Computed values

At the r2SCAN+rVV10 level, MnIn17Ga18As35Se (Pm) shows a net magnetic moment of 0.00 μB/atom.
At the SOGGA level, a (100) slab of CrB-type manganese monoboride (8.7 Å film) shows a net magnetic moment of 1.07 μB/atom.
According to DFT-HSE06, BaLa2GeSe2 (P-3m1, #164) has a net magnetic moment of 0.00 μB/atom.
According to DFT-HSE06, Sc2V2O7 (C2/m, #12) (spins ferromagnetic) has a net magnetic moment of 0.18 μB/atom.